First-principles data

crystal	method	hole barrier from the first layer into the second [eV]	calculated first layer's gap [eV]	calculated second layer's gap [eV]
GaAs/Hg0.375Zn0.625S0.6875Se0.25Te0.0625 heterojunction grown on Ge(110)	HSE06 with spin–orbit coupling	0.691	1.306	1.497
Al0.5625Ga0.4375As/Ge heterojunction grown on Ge(110)	HSE06 with spin–orbit coupling	-0.950	1.941	0.716